{"formula": "orthorhombic Nb₂Mo₂CN₂", "sg": "Imm2", "xc": "SG4", "unit cell volume [Å³]": 158.0, "number of formula units Z": 2}
{"formula": "orthorhombic TcPt₃O₆", "sg": "Cmmm", "xc": "MACE-MPA-0 (machine-learned potential)", "unit cell volume [Å³]": 236.0, "number of formula units Z": 2}
{"formula": "orthorhombic BaPbHf₂O₆", "sg": "Imm2", "xc": "SG4", "unit cell volume [Å³]": 283.0, "number of atoms in the cell": 20, "volume per atom [Å³]": 14.15}
{"formula": "monoclinic Ca₂YbSbO₆", "sg": "Pc", "xc": "r²SCAN", "unit cell volume [Å³]": 259.0, "number of formula units Z": 2}
{"formula": "orthorhombic Zr₆Zn₅In", "sg": "Immm", "xc": "SevenNet-l3i5 (machine-learned potential)", "conventional cell volume (Z = 2) [Å³]": 462.7}
{"formula": "trigonal TlBe₂I₅", "sg": "P31m", "xc": "GGA-PBE", "unit cell volume (8 atoms) [Å³]": 324.8}
{"formula": "zincblende magnesium selenide", "xc": "SOGGA", "unit-cell volume (8 atoms) [Å³]": 208.0}
{"formula": "monoclinic Na₂CdGeSe₃S", "sg": "Cm", "xc": "vdW-DF3-opt1", "cell volume (16 atoms) [Å³]": 367.3}
{"formula": "monoclinic MgInSiN₃", "sg": "Cc", "xc": "LDA", "conventional cell volume (Z = 4) [Å³]": 285.3}
{"formula": "monoclinic ordered Hf₀.₅Ti₀.₅SSe", "sg": "P2/m", "xc": "r²SCAN+D3(BJ)", "volume of the unit cell [Å³]": 132.9, "number of atoms in the cell": 6}
{"formula": "Ga9As8N", "sg": "P1", "xc": "r²SCAN", "unit-cell volume (Z = 3) [Å³]": 1142}
{"formula": "Cs3Sb2I9", "sg": "P-3m1", "xc": "r²SCAN+rVV10", "unit-cell volume [Å³]": 632.0, "number of formula units Z": 1}
{"formula": "tetragonal K₂NaSbO₄", "sg": "I-4", "xc": "r²SCAN", "conventional cell volume [Å³]": 289.2, "number of atoms in the cell": 16}
{"formula": "rhombohedral GdCuAl₂", "sg": "R-3m", "xc": "r²SCAN", "unit-cell volume (hexagonal axes, 36 atoms) [Å³]": 652.0}
{"formula": "CuTlSSe", "sg": "Pmm2", "xc": "r²SCAN", "unit-cell volume (Z = 1) [Å³]": 95.87}
{"formula": "monoclinic KTlSnSe₂", "sg": "C2/m", "xc": "r²SCAN+rVV10", "volume of the unit cell [Å³]": 654.0, "number of formula units Z": 4}
{"formula": "tetragonal Ga₂AlSb₃", "sg": "I-4m2", "xc": "r²SCAN+rVV10", "unit cell volume [Å³]": 344.3, "number of formula units Z": 2}
{"formula": "orthorhombic Ga₄AlN₅", "sg": "Imm2", "xc": "r²SCAN", "unit cell volume [Å³]": 223.6, "number of formula units Z": 2, "volume per atom [Å³]": 11.18}
{"formula": "hexagonal ZrTiAs₂", "sg": "P-6m2", "xc": "r²SCAN", "cell volume [Å³]": 151.0, "number of formula units Z": 2}
{"formula": "W", "sg": "Im-3m", "xc": "RPBE", "cell volume V (2 atoms) [Å³]": 32.63}
{"formula": "hexagonal MgSc₂GeO₆", "sg": "P-6m2", "xc": "SevenNet-0 (machine-learned potential)", "unit cell volume [Å³]": 115.6, "number of atoms in the cell": 10}
{"formula": "cubic Ba₂AlBiO₆", "sg": "Fm-3m", "xc": "HSEsol", "conventional cell volume [Å³]": 517.4, "number of formula units Z": 4}
{"formula": "orthorhombic AgPd₂Pt₅", "sg": "Amm2", "xc": "EAM (force field)", "volume of the conventional unit cell (Z = 2) [Å³]": 241.0, "volume per atom [Å³]": 15.06}
{"formula": "monoclinic CuInW₂O₈", "sg": "C2/c", "xc": "GGA-PBEsol", "cell volume V [Å³]": 552.7, "number of atoms in the cell": 48}
{"formula": "cubic TiCuCoAl", "sg": "F-43m", "xc": "LDA", "unit cell volume (16 atoms) [Å³]": 195.5}
{"formula": "orthorhombic hafnium digermanide", "sg": "Cmcm", "xc": "GGA-PBEsol", "unit-cell volume [Å³]": 209.6, "number of atoms in the cell": 12}
{"formula": "tetragonal HfZrIn", "sg": "P4/nmm", "xc": "MACE-MPA-0 (machine-learned potential)", "volume of the unit cell [Å³]": 139.7, "number of formula units Z": 2, "volume per atom [Å³]": 23.28}
{"formula": "orthorhombic niobium trisulphide", "sg": "Cmcm", "xc": "r²SCAN+rVV10", "volume of the conventional unit cell (Z = 4) [Å³]": 293.9, "volume per atom [Å³]": 18.37}
{"formula": "hexagonal Sc₄B", "sg": "P-6m2", "xc": "r²SCAN", "conventional cell volume [Å³]": 806.8, "number of formula units Z": 8, "volume per atom [Å³]": 20.17}
{"formula": "OsPdAs", "sg": "F-43m", "xc": "PBEsol+SOC", "unit-cell volume [Å³]": 189.0, "number of formula units Z": 4, "volume per atom [Å³]": 15.75}
{"formula": "Cs2TeSOF4", "sg": "Cm", "xc": "r²SCAN", "unit cell volume (Z = 2) [Å³]": 408.5}
{"formula": "orthorhombic zirconium monogermanide", "sg": "Cmcm", "xc": "r²SCAN", "cell volume [Å³]": 150.1, "number of formula units Z": 4}